DFT results

Crystal & Space group & Functional & Result \\
\hline
LaPI & C2/m & r2SCAN+rVV10 & cell volume V 407.2 Å³; number of atoms in the cell 12 \\
TaCu5 & P-62m & r2SCAN & unit cell volume (Z = 1) 75.80 Å³; volume per atom 12.63 Å³ \\
Ni2NbAl & Fm-3m & revPBE+D3 & volume of the conventional unit cell (16 atoms) 204.8 Å³; volume per atom 12.80 Å³ \\
Ga4P3As & Cm & PBE & cell volume V 344.4 Å³; number of formula units Z 2 \\
TiPt2Al & P4/mmm & vdW-DF3-opt2 & volume of the conventional unit cell (4 atoms) 59.38 Å³; volume per atom 14.85 Å³ \\
Hf3RhFe2Al3 & P-62m & MACE-MPA-0 (machine-learned potential) & volume of the unit cell 144.0 Å³; number of formula units Z 1 \\
Hf2Ni3P3 & Pnma & r2SCAN & unit cell volume 436.5 Å³; number of formula units Z 4 \\
AgZnInSe3 & Cm & SOGGA & unit cell volume (12 atoms) 303.4 Å³ \\
cobalt(II) oxide & P63/mmc & r2SCAN+U & unit cell volume 193.8 Å³; number of formula units Z 10 \\
TaGe & P213 & AM05 & unit-cell volume (Z = 4) 130.7 Å³; volume per atom 16.34 Å³ \\
B3CN3 & Cc & r2SCAN & unit-cell volume 1043 Å³; number of atoms in the cell 112; volume per atom 9.310 Å³ \\
Ga2BN2Sb & P3m1 & LDA & unit cell volume (Z = 1) 80.91 Å³ \\